r²SCAN+rVV10 run on FeSi-type chromium monosilicide finished: cohesive energy = 4.47 eV/atom